We ran r2SCAN on Cr4GaNiS8 in F-43m (evaluated at temperature T = 300 K) and found that its median mean free path of heat carriers is 120 nm, its median v_g of heat-carrying phonons is 3.3 km/s and its median τ of heat-carrying phonons is 28 ps.
When SrMgS2 in Pmmn is calculated with PBEsol, the average electron effective mass is 0.48 m_0.
We ran HSE06 with spin–orbit coupling on ordered Mg0.5Hg0.5Te in I-42d and found that its intrinsic carrier concentration n_i at T = 900 K is 4.6e+15 per cm³.
We ran r2SCAN on Al2ZnPd4Y in R-3m and found that its 4d orbital population per Y atom (occupied states) is 1.8, its normalized first moment of the occupied Y 4d projected density of states about E_F is -2.14 eV, its 4d orbital population per Pd atom (occupied states) is 9.4, its normalized first moment of the occupied Pd 4d projected density of states about E_F is -3.55 eV, its 3d orbital population per Zn atom (occupied states) is 10 and its normalized first moment of the occupied Zn 3d projected density of states about E_F is -7.62 eV.
When Rh2NiHf in P4/mmm is calculated with r2SCAN, the magnetization M is 0.24 μB per atom.
We ran HSE06 on AlGa2Ta in I4/mmm and found that its volume is 15.6 Å³ per atom.
When PtPdNi4 in C2/m is calculated with HSE06, the calculated band-gap energy is 0.00 eV.
We ran HSE06 on WCoSrBaO6 in R3m and found that its largest absolute integrated magnetization in any Co atomic sphere is 2.65 Bohr magnetons.
We ran r²SCAN+rVV10 on Tb2SmK3Te6 in C2/m and found that its electron effective mass m_e* along the b direction is 0.41 m_0, its a-axis electron effective mass is 0.41 m_0 and its m_e* (⊥ ab) is 0.72 m_0.
We ran Stillinger-Weber (force field) on Zn2CdS2Se in R3m and found that its K_0 is 78 GPa.
When LiSi3BO8 in P1 is calculated with r2SCAN, the calculated density is 2.59 g/cm3, the ΔE vs. competing phases is 35 meV per atom and the cohesive energy is 6.25 eV atom⁻¹.
We ran r2SCAN on Sc6AsP3S2 in C2/m and found that its 3d orbital population per Sc atom (occupied states) is 1.8, its normalized first moment of the occupied Sc 3d projected density of states about E_F is -3.40 eV, its 4s orbital population per As atom (occupied states) is 1.6, its normalized first moment of the occupied As 4s projected density of states about E_F is -11.33 eV, its 4p orbital population per As atom (occupied states) is 4.1 and its normalized first moment of the occupied As 4p projected density of states about E_F is -3.14 eV.